* Mo$_3$Ge(100) on TiC(100): r²SCAN+rVV10 interfacial work of separation 2.98 J m-2, shortest nearest-neighbour distance across the interface 2.01 Å, work function difference (film minus the substrate) -0.564 eV
* TaTe$_2$(20$\bar{1}$) on Ti$_3$SiC$_2$(0001): r²SCAN+rVV10 interfacial work of separation 2.19 J m-2, shortest nearest-neighbour distance across the interface 2.67 Å, work function difference (film minus the substrate) 0.14 eV
* VFeSb(110) on tetragonal PbTiO$_3$(100): r²SCAN+rVV10 interfacial work of separation 1.63 J m-2, shortest nearest-neighbour distance across the interface 1.95 Å, interface dipole barrier 0.497 eV
* BiOBr(001) on Ge(100), coincidence cell 3: r²SCAN+rVV10 interfacial work of separation 0.336 J m-2, shortest nearest-neighbour distance across the interface 2.79 Å, interface dipole barrier 0.378 eV